[r2SCAN+D3(BJ)] monoclinic Hg3As2I2 in #12, under an applied pressure of 1 GPa: lowest zone-center optical phonon frequency (negative if imaginary) = 27.56 1/cm
[rev-vdW-DF2] tetragonal TaVPt2 in #123: near-Fermi-level density of states (DOS, window half-width ≈ 0.4 eV) = 0.749 states/eV per atom
[r2SCAN] BiScO4 in P2/c, neutral O vacancy: vacancy-induced change in total magnetic moment = 0.00 μB
[HSE06] tetragonal Sc2WO6 in #136, zirconium substitutional on scandium (remark: further charges may be stable): charge-state transition level (1+/0) referenced to the VBM = 3.28 eV, charge-state transition level (1+/0) under the CBM = 0.65 eV
[r2SCAN+D3(BJ)-ATM] rhombohedral In2Ga2N3As(11-20) surface in #160, film thickness 3.5 Å (remark: doubtful: it includes the strain energy of another functional's geometry): surface energy = 0.8 J m-2
[r2SCAN+rVV10 shifted to the HSE06 gap] orthorhombic SrCaCdBi2 in #36: refractive index for 589 nm light polarised parallel to the a-axis = 4.63, n (E ∥ b, λ = 589 nm) = 4.65, refractive index nc at 589 nm = 4.57
[r2SCAN + spin-orbit coupling] triclinic C16H15N3 in #2: spin splitting of the valence band = 0.00 meV, linear spin-splitting coefficient for holes = 0.00 eV Å, magnitude of the conduction-band spin splitting = 0.00 meV, conduction band spin splitting parameter αc = 0.00 eV Å
[r2SCAN] WSi2 deposited on Si(111), with segregated S: interfacial energy γ = 1.44 J m-2
[HSE06] 2H-SnS2, sulfur-on-tin antisite defect (remark: further charges may be stable): zero-phonon line for electron capture in charge state +1 = 2.07 eV, Franck–Condon shift for electron capture at charge +1 = 0.39 eV, mean phonon energy of the q → q − 1 electron-capture transition with q = +1 = 35 meV, lower bound on the HR factor for electron capture at charge +1 = 11.1, classical energy barrier to non-radiative electron capture by the defect in charge state +1 = 1.80 eV, PL band maximum ħω_max for radiative capture of a CBM electron in charge state +1 = 1.68 eV
[PET-OMat-S (machine-learned potential)] stannite Cu2CdGeSe4 in #121, under biaxial strain of -1% in the (001) plane: ΔE vs. the undeformed cell = 0.980 meV/atom, mean in-plane stress (negative in compression) = -0.659 GPa
[r2SCAN+rVV10] P21/m Ir4Si5(001)/R32 Ni3Se2(10-11) junction: work of separation = 2.00 J m-2, shortest distance across the interface = 2.22 angstrom, contact potential difference V_CPD = -0.275 eV
[r2SCAN] monoclinic Mo5N4 in #14, non-spin-polarized: mass per unit volume = 9.20 g/cm3, E_coh = 5.73 eV/atom, density of states at the Fermi level = 0.325 per eV per atom